DFT results

r²SCAN run on CaPb2Sb2 (R-3m), interstitial H (remark: in a cell of 15 atoms) finished: binding energy of a single interstitial H atom = -1.31 eV, volume change on inserting one H atom = 11.3 Å3
r²SCAN run on Y3Ni (Pnma), interstitial H finished: binding energy of a single interstitial H atom = 0.98 eV, volume change on inserting one H atom = 2.0 Å3, change in total magnetic moment of the cell on adding one H atom = -1.04 μ_B